We ran r²SCAN+rVV10 on amorphous B74H26 at 1.725 g/cm³ (remark: a learned potential made the glass) and found that its Young's modulus is 137.538 GPa, its mean coordination number is 6.031, its mean bond length is 1.787 angstrom, its formation energy per atom is 0.094 eV per atom and its mean normal stress (positive in compression) is -0.732 GPa.
When Ti6CoIn2 in P-62m, no. 189 is calculated with DFT-r2SCAN, the Young's modulus is 106 GPa, the Poisson coefficient is 0.34, the mass density is 6.02 g/cm^3 and the bulk modulus is 109 GPa.